La8GaTa6TcO32 in P1 by r2SCANh -> net magnetic moment 0.00 μB/formula unit
Lu7Ni2Te2 in Imm2 by r²SCAN -> magnetic moment 0.6 μB per formula unit
tetragonal Mo5Si3 in I4/mcm by r2SCAN+rVV10 -> net magnetic moment 0.00 μB/formula unit
tetragonal Be12Fe in I4/mmm by PBEsol -> magnetic moment per formula unit 0.00 μB
tetragonal Ag2ClCs2Te2 in I4/mmm by r²SCAN -> total spin moment 0.00 μB per formula unit
Nb2Fe2SnTe in P-4m2 by r2SCAN+rVV10 -> net moment 0.00 μB/formula unit
trigonal AcO6PuY in P-31c by r²SCAN -> net magnetic moment 2.00 μB/formula unit
monoclinic CrF5Mn in C2/c by PBE+U -> net moment per formula unit 8.00 μB
rhombohedral CoF6Sn in R-3 by LDA (remark: doubtful: it relaxed to a cell whose proportions differ from the given one's by over 8%; other calculations of this phase find no net moment) -> net moment 3.00 μB/formula unit
Mn2BiSb in P-6m2 by r²SCAN -> total magnetization per formula unit 7.7 Bohr magnetons
orthorhombic NaO4Rh2 in Pnma by r²SCAN (remark: the magnetic order is undecided) -> magnetic moment 0.99 μB/formula unit
monoclinic BeCdMg3Te5 in P21 by r2SCAN+rVV10 -> magnetic moment 0.00 μB/formula unit